{"formula": "amorphous In64Sn31Zn5 oxide", "xc": "r²SCAN with HSE06's shift", "remark": "a learned potential made the glass", "n (λ = 633 nm)": 2.122}
{"formula": "a-In37.6Ga2.4O60", "xc": "r²SCAN with HSE06's shift", "remark": "a learned potential made the glass", "n (λ = 633 nm)": 2.149}
{"formula": "a-Sn–In–Ge–O (14.1 at.% Sn, 11.6 at.% In, 9.5 at.% Ge and 64.7 at.% O)", "xc": "r²SCAN with HSE06's shift", "remark": "a learned potential made the glass", "n (λ = 633 nm)": 2.049}
{"formula": "a-Zn21.2In15.5Ga7.5O55.8", "xc": "r²SCAN with HSE06's shift", "remark": "a learned potential made the glass", "n (λ = 633 nm)": 2.083}